First-principles data

At the r2SCAN level, Sr₄Cu₂Zn₃ (No. 12) shows an energy above the convex hull of 61 meV per atom, an E_coh of 2.26 eV atom⁻¹, a DOS at the Fermi level of 0.55 per eV per atom, an unrenormalized Sommerfeld coefficient γ0 of 11.70 mJ/(mol K²) and a theoretical density of 4.56 g/cc.
According to r2SCAN, Ir₂HfAl (No. 139) has an energy above the convex hull of 0.0 meV per atom, an E_coh of 7.12 eV atom⁻¹, a DOS at the Fermi level of 0.18 per eV per atom, an unrenormalized Sommerfeld coefficient γ0 of 1.68 mJ/(mol K²), a theoretical density of 15.75 g/cc and a formation energy with SOC of -1.053 eV atom⁻¹.
According to r2SCAN, Ti₅InAl₄ (No. 123) has an energy above the convex hull of 6 meV per atom, an E_coh of 4.42 eV atom⁻¹, a DOS at the Fermi level of 0.79 per eV per atom, an unrenormalized Sommerfeld coefficient γ0 of 18.5 mJ/(mol K²) and a theoretical density of 4.61 g/cc.
According to r2SCAN+rVV10, K₂HgZnAs₂ (No. 187) has an energy above the convex hull of 35 meV per atom, an E_coh of 2.22 eV atom⁻¹, a DOS at the Fermi level of 0.02 per eV per atom, an unrenormalized Sommerfeld coefficient γ0 of 0.30 mJ/(mol K²), a theoretical density of 4.95 g/cc and a formation energy with SOC of -0.503 eV atom⁻¹.
According to r2SCAN, Ni₂Pt₆Ga (No. 12) has an energy above the convex hull of 26 meV per atom, an E_coh of 5.39 eV atom⁻¹, a DOS at the Fermi level of 0.61 per eV per atom, an unrenormalized Sommerfeld coefficient γ0 of 12.96 mJ/(mol K²), a theoretical density of 17.56 g/cc and a formation energy with SOC of -0.239 eV atom⁻¹.
According to r2SCAN, FeRh5 (C2/m) has an energy above the convex hull of 22 meV per atom, an E_coh of 5.37 eV atom⁻¹, a DOS at the Fermi level of 1.05 per eV per atom, an unrenormalized Sommerfeld coefficient γ0 of 14.82 mJ/(mol K²) and a theoretical density of 11.65 g/cc.
According to r2SCAN+rVV10, Ba₂Ca₂BiAsO (No. 107) has an isochoric molar heat capacity at 50 K of 70.7 J/(mol K), an isochoric molar heat capacity at 100 K of 122.5 J/(mol K), an isochoric molar heat capacity at 200 K of 156.1 J/(mol K), an isochoric molar heat capacity at 298 K of 165.9 J/(mol K), an isochoric molar heat capacity at 600 K of 172.2 J/(mol K) and an isochoric molar heat capacity at 1000 K of 173.6 J/(mol K).
According to PBEsol+DMFT, V₅Cr (No. 65) has an electronic specific heat coefficient Cel/T of 28.296 mJ/(mol K²).
At the r2SCAN level, Ta₃Nb (No. 123) shows an energy above the convex hull of 9 meV per atom, an E_coh of 7.57 eV atom⁻¹, a DOS at the Fermi level of 1.31 per eV per atom, an unrenormalized Sommerfeld coefficient γ0 of 12.36 mJ/(mol K²), a theoretical density of 14.62 g/cc and a formation energy with SOC of 0.000 eV atom⁻¹.
At the r2SCAN+U level, CrAsO₄ (No. 74) shows an entropy of lattice vibrations at 50 K of 4.2 J/(mol K), an entropy of lattice vibrations at 100 K of 19.2 J/(mol K), an entropy of lattice vibrations at 200 K of 58.8 J/(mol K), an entropy of lattice vibrations at 298 K of 95.4 J/(mol K), an entropy of lattice vibrations at 600 K of 180.0 J/(mol K) and an entropy of lattice vibrations at 1000 K of 250.8 J/(mol K).
At the PBEsol+DMFT level, beta-MoGe₂ shows an electronic specific heat coefficient Cel/T of 1.317 mJ/(mol K²).
At the r2SCAN level, NbPt2 (Immm) shows an energy above the convex hull of 0.0 meV per atom, an E_coh of 6.70 eV atom⁻¹, a DOS at the Fermi level of 0.53 per eV per atom, an unrenormalized Sommerfeld coefficient γ0 of 3.78 mJ/(mol K²), a theoretical density of 16.9 g/cc and a formation energy with SOC of -0.749 eV atom⁻¹.